* a-SiC0.34N0.66 (ρ = 2.938 g/cm³): r²SCAN with HSE06's shift (remark: a learned potential made the glass; this method failed a lab check: refractive index) index of refraction at 633 nm 2.631
* amorphous Zn60Mg21Ga11In8 oxide: r²SCAN with HSE06's shift (remark: a learned potential made the glass) index of refraction at 633 nm 1.955
* a-SiN0.538 (ρ = 2.564 g/cm³): r²SCAN with HSE06's shift (remark: a learned potential made the glass; this method failed a lab check: refractive index) index of refraction at 633 nm 3.178
* a-Sn–Zn–O (27 at.% Sn, 9.5 at.% Zn and 63.5 at.% O): r²SCAN with HSE06's shift (remark: a learned potential made the glass) index of refraction at 633 nm 2.087
* a-SiN:H (71 at.% Si, 18 at.% N and 11 at.% H, ρ = 2.318 g/cm³): r²SCAN with HSE06's shift (remark: a learned potential made the glass; this method failed a lab check: refractive index) index of refraction at 633 nm 3.685